* C4H5N3Se5 (space group P-1): r²SCAN+D3(BJ) volume of the unit cell (34 atoms) 541.7 Å³